tetragonal Ti₂Pt₂GeSi [P4̄m2]
functional: PET-OMAD-S (machine-learned potential)
conventional cell volume: 101.6 Å³
number of formula units Z: 1
volume per atom: 16.93 Å³

Ni2InSb [Pmn21]
functional: PET-OMat-S (machine-learned potential)
remark: doubtful: it relaxed to a cell whose proportions differ from the given one's by over 8%
conventional cell volume (8 atoms): 135.6 Å³
volume per atom: 16.95 Å³

cubic RbKCd₂F₆ (rubidium potassium cadmium fluoride) [Fm3̄m]
functional: DFT-PBEsol
conventional cell volume: 678.0 Å³
number of atoms in the cell: 40

monoclinic GaBAl₃N₅ [Cm]
functional: DFT-PBEsol
conventional cell volume (20 atoms): 193.3 Å³
volume per atom: 9.663 Å³

monoclinic HfZr₂GeO₈ [Cm]
functional: vdW-DF2
conventional cell volume (Z = 2): 345.8 Å³

ZrCo2Si2 [Fmmm]
functional: DFT-PBEsol
conventional cell volume (20 atoms): 263.0 Å³
volume per atom: 13.15 Å³

monoclinic intermetallic Co₄Al [C2/m]
functional: PET-OMat-S (machine-learned potential)
conventional cell volume: 114.2 Å³
number of formula units Z: 2

hexagonal intermetallic SmAuPb [P6₃/mmc]
functional: DFT (r2SCAN)
conventional cell volume (6 atoms): 153.4 Å³

chalcopyrite MgSiP₂ [I4̄2d]
functional: DFT (LDA)
conventional cell volume (16 atoms): 326.0 Å³

TbSmFe [P21/c]
functional: DFT-PBE
conventional cell volume (Z = 4): 290.3 Å³
volume per atom: 24.19 Å³

orthorhombic AgMg₁₅Si₁₆O₄₈ [Cmm2]
functional: DFT (r2SCAN)
conventional cell volume: 1317 Å³
number of formula units Z: 2
volume per atom: 8.230 Å³

trigonal Rb₃LuNb₂O₈ (rubidium lutetium niobium oxide) [P3̄m1]
functional: DFT (r2SCAN)
conventional cell volume: 257.0 Å³
number of formula units Z: 1
volume per atom: 18.36 Å³

tetragonal scheelite BiVO4 [I41/a]
functional: DFT-PBE
conventional cell volume: 314.7 Å³
number of formula units Z: 4

orthorhombic Al₃PSb₂ [Imm2]
functional: DFT-PBEsol
conventional cell volume (12 atoms): 312.0 Å³

rhombohedral Sn₂Ge₂SeTe₃ [R3m]
functional: r²SCAN+rVV10
conventional cell volume (hexagonal axes): 681.2 Å³
number of atoms in the cell: 24

Sn7Si3 [Imm2]
functional: PET-OMAD-S (machine-learned potential)
conventional cell volume (20 atoms): 477.6 Å³

trigonal YbMgS₂ (ytterbium magnesium sulfide) [P3m1]
functional: DFT (r2SCAN)
conventional cell volume: 91.24 Å³
number of atoms in the cell: 4
volume per atom: 22.81 Å³

SrPtGe3 [I4mm]
functional: DFT (r2SCAN)
conventional cell volume: 206.2 Å³
number of atoms in the cell: 10

L21 NbCo₂Al
functional: DFT (r2SCAN)
conventional cell volume (16 atoms): 209.7 Å³

monoclinic Sn₂SSe₃ [C2/m]
functional: rVV10
conventional cell volume: 630.4 Å³
number of atoms in the cell: 24

tetragonal Sr₂CdO₃ (strontium cadmium oxide) [I4/mmm]
functional: DFT-PBEsol
conventional cell volume (Z = 2): 187.7 Å³

HgAsN [P3m1]
functional: DFT-PBEsol
conventional cell volume (Z = 1): 52.70 Å³

trigonal Sn₇Ge₄Pb [P3m1]
functional: DFT-PBEsol
conventional cell volume: 372.4 Å³
number of atoms in the cell: 12

tetragonal Nb₂Co₃NiSi₄ (niobium cobalt nickel silicide) [P4̄m2]
functional: PET-OMat-S (machine-learned potential)
conventional cell volume: 129.1 Å³
number of formula units Z: 1